DFT results

compound; space group; method; result
Sc5Mg2Ni2Cu; P4/mbm, no. 127; r2SCAN meta-GGA; "Drude plasma energy ħΩ_p 2.71 eV; root-mean-square Fermi velocity 2.98 ×10⁵ m/s; interconnect figure of merit ρλ 22.2 ×10⁻¹⁶ Ω m²; minimum plasma frequency 2.22 eV; maximum plasma frequency 3.49 eV; resistivity × MFP along the best axis 16.3 ×10⁻¹⁶ Ω m²"
ZrPt5Zn4; P4/mmm, no. 123; r2SCAN meta-GGA; "Drude plasma energy ħΩ_p 5.34 eV; root-mean-square Fermi velocity 6.40 ×10⁵ m/s; interconnect figure of merit ρλ 12.2 ×10⁻¹⁶ Ω m²; minimum plasma frequency 4.64 eV; maximum plasma frequency 5.66 eV; resistivity × MFP along the best axis 10.1 ×10⁻¹⁶ Ω m²"
Mg5NiZn4; P4/mmm, no. 123; r2SCAN meta-GGA; "Drude plasma energy ħΩ_p 6.85 eV; root-mean-square Fermi velocity 9.72 ×10⁵ m/s; interconnect figure of merit ρλ 10.8 ×10⁻¹⁶ Ω m²; minimum plasma frequency 6.04 eV; maximum plasma frequency 7.22 eV; resistivity × MFP along the best axis 10.1 ×10⁻¹⁶ Ω m²"
ScNi15Zn4; P4/mmm, no. 123; r2SCAN meta-GGA; "Drude plasma energy ħΩ_p 3.78 eV; root-mean-square Fermi velocity 3.11 ×10⁵ m/s; interconnect figure of merit ρλ 12.9 ×10⁻¹⁶ Ω m²; minimum plasma frequency 2.73 eV; maximum plasma frequency 4.21 eV; resistivity × MFP along the best axis 10.3 ×10⁻¹⁶ Ω m²"
Ba2Ag4SnSb3; P-4m2, no. 115; r2SCAN+rVV10; "Drude plasma energy ħΩ_p 2.61 eV; root-mean-square Fermi velocity 4.29 ×10⁵ m/s; interconnect figure of merit ρλ 34.2 ×10⁻¹⁶ Ω m²; minimum plasma frequency 1.57 eV; maximum plasma frequency 3.00 eV; resistivity × MFP along the best axis 26.6 ×10⁻¹⁶ Ω m²"
Ba2SrAu2; P4/mbm, no. 127; r2SCAN meta-GGA; "Drude plasma energy ħΩ_p 2.36 eV; root-mean-square Fermi velocity 3.51 ×10⁵ m/s; interconnect figure of merit ρλ 32.8 ×10⁻¹⁶ Ω m²; minimum plasma frequency 2.28 eV; maximum plasma frequency 2.51 eV; resistivity × MFP along the best axis 30.9 ×10⁻¹⁶ Ω m²"
U2RuGa8; P4/mmm, no. 123; r2SCAN meta-GGA; "Drude plasma energy ħΩ_p 3.16 eV; root-mean-square Fermi velocity 4.62 ×10⁵ m/s; interconnect figure of merit ρλ 25.0 ×10⁻¹⁶ Ω m²; minimum plasma frequency 2.31 eV; maximum plasma frequency 3.50 eV; resistivity × MFP along the best axis 21.0 ×10⁻¹⁶ Ω m²"
Y3HfSb5; P63/mcm; r2SCAN+rVV10; "Drude plasma energy ħΩ_p 3.20 eV; root-mean-square Fermi velocity 4.91 ×10⁵ m/s; interconnect figure of merit ρλ 30.3 ×10⁻¹⁶ Ω m²; minimum plasma frequency 1.84 eV; maximum plasma frequency 4.89 eV; resistivity × MFP along the best axis 16.8 ×10⁻¹⁶ Ω m²"
BiPd3O6; Cmmm, no. 65; r2SCAN meta-GGA; "Drude plasma energy ħΩ_p 2.29 eV; root-mean-square Fermi velocity 3.33 ×10⁵ m/s; interconnect figure of merit ρλ 33.1 ×10⁻¹⁶ Ω m²; minimum plasma frequency 1.92 eV; maximum plasma frequency 2.89 eV; resistivity × MFP along the best axis 20.4 ×10⁻¹⁶ Ω m²"
Ti10Ga3As3; P-62m, no. 189; r2SCAN meta-GGA; "Drude plasma energy ħΩ_p 2.22 eV; root-mean-square Fermi velocity 2.37 ×10⁵ m/s; interconnect figure of merit ρλ 25.2 ×10⁻¹⁶ Ω m²; minimum plasma frequency 1.90 eV; maximum plasma frequency 2.76 eV; resistivity × MFP along the best axis 17.4 ×10⁻¹⁶ Ω m²"
W2Ni5Pt5; C2/m, no. 12; r2SCAN meta-GGA; "Drude plasma energy ħΩ_p 2.72 eV; root-mean-square Fermi velocity 2.21 ×10⁵ m/s; interconnect figure of merit ρλ 17.1 ×10⁻¹⁶ Ω m²; minimum plasma frequency 2.34 eV; maximum plasma frequency 2.91 eV; resistivity × MFP along the best axis 15.4 ×10⁻¹⁶ Ω m²"
ScRhCuAl; F-43m, no. 216; r2SCAN meta-GGA; "Drude plasma energy ħΩ_p 5.58 eV; root-mean-square Fermi velocity 5.80 ×10⁵ m/s; interconnect figure of merit ρλ 9.43 ×10⁻¹⁶ Ω m²"
Mg5Ni6Ge; Immm, no. 71; r2SCAN meta-GGA; "Drude plasma energy ħΩ_p 4.97 eV; root-mean-square Fermi velocity 4.63 ×10⁵ m/s; interconnect figure of merit ρλ 9.86 ×10⁻¹⁶ Ω m²; minimum plasma frequency 4.74 eV; maximum plasma frequency 5.39 eV; resistivity × MFP along the best axis 8.78 ×10⁻¹⁶ Ω m²"
Ca6Sb3O2; I4/mmm; r2SCAN+rVV10; "Drude plasma energy ħΩ_p 2.23 eV; root-mean-square Fermi velocity 3.20 ×10⁵ m/s; interconnect figure of merit ρλ 34.6 ×10⁻¹⁶ Ω m²; minimum plasma frequency 1.66 eV; maximum plasma frequency 2.47 eV; resistivity × MFP along the best axis 27.7 ×10⁻¹⁶ Ω m²"
Ti6CN5; C2/m, no. 12; r2SCAN meta-GGA; "Drude plasma energy ħΩ_p 5.29 eV; root-mean-square Fermi velocity 5.50 ×10⁵ m/s; interconnect figure of merit ρλ 10.2 ×10⁻¹⁶ Ω m²; minimum plasma frequency 4.33 eV; maximum plasma frequency 5.86 eV; resistivity × MFP along the best axis 8.50 ×10⁻¹⁶ Ω m²"
Hf6MoSb2; P-62m, no. 189; r2SCAN meta-GGA; "Drude plasma energy ħΩ_p 2.38 eV; root-mean-square Fermi velocity 2.88 ×10⁵ m/s; interconnect figure of merit ρλ 26.3 ×10⁻¹⁶ Ω m²; minimum plasma frequency 1.71 eV; maximum plasma frequency 3.34 eV; resistivity × MFP along the best axis 13.7 ×10⁻¹⁶ Ω m²"
TaNb2Au; Cmmm; r2SCAN meta-GGA; "Drude plasma energy ħΩ_p 5.31 eV; root-mean-square Fermi velocity 5.29 ×10⁵ m/s; interconnect figure of merit ρλ 10.2 ×10⁻¹⁶ Ω m²; minimum plasma frequency 4.56 eV; maximum plasma frequency 5.87 eV; resistivity × MFP along the best axis 7.80 ×10⁻¹⁶ Ω m²"
LaTeS; P4/nmm, no. 129; r2SCAN+rVV10; "Drude plasma energy ħΩ_p 5.31 eV; root-mean-square Fermi velocity 12.1 ×10⁵ m/s; interconnect figure of merit ρλ 22.7 ×10⁻¹⁶ Ω m²; minimum plasma frequency 1.28 eV; maximum plasma frequency 6.44 eV; resistivity × MFP along the best axis 15.9 ×10⁻¹⁶ Ω m²"
CuGaAl4; I41/amd, no. 141; r2SCAN meta-GGA; "Drude plasma energy ħΩ_p 5.88 eV; root-mean-square Fermi velocity 9.69 ×10⁵ m/s; interconnect figure of merit ρλ 14.6 ×10⁻¹⁶ Ω m²; minimum plasma frequency 5.51 eV; maximum plasma frequency 6.05 eV; resistivity × MFP along the best axis 14.0 ×10⁻¹⁶ Ω m²"
BaPdPtAl; R3m; r2SCAN meta-GGA; "Drude plasma energy ħΩ_p 4.37 eV; root-mean-square Fermi velocity 6.62 ×10⁵ m/s; interconnect figure of merit ρλ 18.6 ×10⁻¹⁶ Ω m²; minimum plasma frequency 2.66 eV; maximum plasma frequency 5.01 eV; resistivity × MFP along the best axis 15.1 ×10⁻¹⁶ Ω m²"
TiNbVIr; F-43m, no. 216; r2SCAN meta-GGA; "Drude plasma energy ħΩ_p 5.02 eV; root-mean-square Fermi velocity 4.86 ×10⁵ m/s; interconnect figure of merit ρλ 10.2 ×10⁻¹⁶ Ω m²"
Tm3Cu4Sn4; Immm, no. 71; r2SCAN meta-GGA; "Drude plasma energy ħΩ_p 3.23 eV; root-mean-square Fermi velocity 6.44 ×10⁵ m/s; interconnect figure of merit ρλ 32.5 ×10⁻¹⁶ Ω m²; minimum plasma frequency 2.57 eV; maximum plasma frequency 3.93 eV; resistivity × MFP along the best axis 23.5 ×10⁻¹⁶ Ω m²"
YZnAl4; Cmcm, no. 63; r2SCAN meta-GGA; "Drude plasma energy ħΩ_p 4.55 eV; root-mean-square Fermi velocity 6.35 ×10⁵ m/s; interconnect figure of merit ρλ 16.0 ×10⁻¹⁶ Ω m²; minimum plasma frequency 4.07 eV; maximum plasma frequency 4.82 eV; resistivity × MFP along the best axis 14.1 ×10⁻¹⁶ Ω m²"
YSc2In; P4/mmm, no. 123; r2SCAN meta-GGA; "Drude plasma energy ħΩ_p 2.63 eV; root-mean-square Fermi velocity 2.79 ×10⁵ m/s; interconnect figure of merit ρλ 23.1 ×10⁻¹⁶ Ω m²; minimum plasma frequency 2.36 eV; maximum plasma frequency 2.76 eV; resistivity × MFP along the best axis 20.8 ×10⁻¹⁶ Ω m²"
Y2PdGa6; Fm-3m, no. 225; r2SCAN meta-GGA; "Drude plasma energy ħΩ_p 4.18 eV; root-mean-square Fermi velocity 7.12 ×10⁵ m/s; interconnect figure of merit ρλ 21.2 ×10⁻¹⁶ Ω m²"
YScMn2Si2C; Cm, no. 8; r2SCAN meta-GGA; "Drude plasma energy ħΩ_p 2.19 eV; root-mean-square Fermi velocity 2.47 ×10⁵ m/s; interconnect figure of merit ρλ 26.8 ×10⁻¹⁶ Ω m²; minimum plasma frequency 1.35 eV; maximum plasma frequency 2.75 eV; resistivity × MFP along the best axis 17.1 ×10⁻¹⁶ Ω m²"
BaIrZnAl2; P4/mmm, no. 123; r2SCAN meta-GGA; "Drude plasma energy ħΩ_p 2.72 eV; root-mean-square Fermi velocity 3.89 ×10⁵ m/s; interconnect figure of merit ρλ 27.7 ×10⁻¹⁶ Ω m²; minimum plasma frequency 2.61 eV; maximum plasma frequency 2.78 eV; resistivity × MFP along the best axis 26.8 ×10⁻¹⁶ Ω m²"
Sc2Co3Al; R-3m, no. 166; r2SCAN meta-GGA; "Drude plasma energy ħΩ_p 2.68 eV; root-mean-square Fermi velocity 2.66 ×10⁵ m/s; interconnect figure of merit ρλ 19.2 ×10⁻¹⁶ Ω m²; minimum plasma frequency 2.31 eV; maximum plasma frequency 3.31 eV; resistivity × MFP along the best axis 13.4 ×10⁻¹⁶ Ω m²"
Ca2Y3Sn4; P21/c, no. 14; r2SCAN meta-GGA; "Drude plasma energy ħΩ_p 1.04 eV; root-mean-square Fermi velocity 2.06 ×10⁵ m/s; interconnect figure of merit ρλ 104 ×10⁻¹⁶ Ω m²; minimum plasma frequency 0.76 eV; maximum plasma frequency 1.24 eV; resistivity × MFP along the best axis 77.3 ×10⁻¹⁶ Ω m²"
La3Pd7Ag2; R-3m, no. 166; r2SCAN meta-GGA; "Drude plasma energy ħΩ_p 2.86 eV; root-mean-square Fermi velocity 3.52 ×10⁵ m/s; interconnect figure of merit ρλ 22.7 ×10⁻¹⁶ Ω m²; minimum plasma frequency 2.36 eV; maximum plasma frequency 3.65 eV; resistivity × MFP along the best axis 14.3 ×10⁻¹⁶ Ω m²"
Nb2SeS3; R-3m, no. 166; r2SCAN+rVV10; "Drude plasma energy ħΩ_p 3.45 eV; root-mean-square Fermi velocity 4.06 ×10⁵ m/s; interconnect figure of merit ρλ 18.0 ×10⁻¹⁶ Ω m²; minimum plasma frequency 1.08 eV; maximum plasma frequency 4.16 eV; resistivity × MFP along the best axis 12.5 ×10⁻¹⁶ Ω m²"
Hf4AgIn5; P4/mmm, no. 123; r2SCAN meta-GGA; "Drude plasma energy ħΩ_p 4.68 eV; root-mean-square Fermi velocity 5.99 ×10⁵ m/s; interconnect figure of merit ρλ 14.3 ×10⁻¹⁶ Ω m²; minimum plasma frequency 3.79 eV; maximum plasma frequency 5.07 eV; resistivity × MFP along the best axis 12.3 ×10⁻¹⁶ Ω m²"